LiBaSbSe3 [Pbam]; r²SCAN+rVV10 shifted to the HSE06 gap; calculated absorption onset relative to the band gap: 0.32 eV; photon energy at which the direct absorption coefficient reaches 10 μm⁻¹: 2.87 eV; direct optical absorption coefficient α at λ = 589 nm: 0.00 per μm; ideal solar cell efficiency for a 0.5 μm thick absorber with direct absorption only: 11.0 %
Ba2PbUO6 [Fm-3m]; DFT-r2SCAN; Ba 5p orbital occupancy per atom: 5.9; DOS-weighted average of E − E_VBM over occupied Ba 5p states: -13.25 eV; Pb 6s orbital occupancy per atom: 1.8; DOS-weighted average of E − E_VBM over occupied Pb 6s states: -5.73 eV; Pb 6p orbital occupancy per atom: 1.0; DOS-weighted average of E − E_VBM over occupied Pb 6p states: -4.09 eV
L12 Pt₃In; DFT-r2SCAN; DOS(EF): 0.78 per eV per atom
Cs3ScAs2 [Ibam]; r²SCAN+rVV10 shifted to the HSE06 gap; static refractive index n(0): 2.46; optical dielectric constant: 6.03; index of refraction at 589 nm: 3.04; static electronic birefringence: 0.141; birefringence Δn at 589 nm: 0.292; photon energy at which the direct absorption coefficient reaches 1 μm⁻¹: 1.70 eV